r2SCAN+U run on spinel iron orthogermanate finished: theoretical density = 5.50 g/cm^3, energy relative to the most stable decomposition products = -43 meV/atom [expt.: density 5.51 g/cm³ (spinel, X-ray density, natural brunogeierite)]
rev-vdW-DF2 run on 3R-niobium disulphide (R3m) finished: theoretical density = 4.51 g/cm^3, energy relative to the most stable decomposition products = 6 meV/atom [expt.: density 4.4 g/cm³ (rhombohedral, 298 K)]
r2SCAN+U run on Tm2V2O7 (P-1) finished: theoretical density = 5.95 g/cm^3, energy relative to the most stable decomposition products = 69 meV/atom
r2SCAN meta-GGA run on LaPd2GeSb (P4/nmm) finished: theoretical density = 8.60 g/cm^3, energy relative to the most stable decomposition products = -28 meV/atom, cohesive energy Ec = 4.67 eV per atom, electronic density of states at the Fermi level N(EF) = 0.38 per eV per atom
r2SCAN meta-GGA run on CuScS2 (P3m1) finished: theoretical density = 3.96 g/cm^3, energy relative to the most stable decomposition products = -30 meV/atom, cohesive energy Ec = 4.95 eV per atom
r2SCAN meta-GGA run on MgPdPt2B (P4/mmm) (remark: elastically unstable) finished: theoretical density = 12.1 g/cm^3
r2SCAN meta-GGA run on thorium digermanide (Cmmm) finished: theoretical density = 8.88 g/cm^3, energy relative to the most stable decomposition products = -50 meV/atom, cohesive energy Ec = 5.24 eV per atom, electronic density of states at the Fermi level N(EF) = 0.32 per eV per atom [expt.: ThGe2 (ZrSi2 type, Cmcm): density 8.64 g/cm³ (pycnometry)]
r2SCAN meta-GGA run on CdZnSi2As4 (I-4) finished: theoretical density = 4.89 g/cm^3, energy relative to the most stable decomposition products = 11 meV/atom, cohesive energy Ec = 3.14 eV per atom